First-principles data

With r2SCAN+rVV10, we obtain for CsTlCaCl6 (P312) an E_hull of 45 meV atom⁻¹, an atomization energy per atom of 3.35 eV per atom, a ρ of 3.11 g/cm^3 and a SOC-corrected formation energy of -1.874 eV per atom.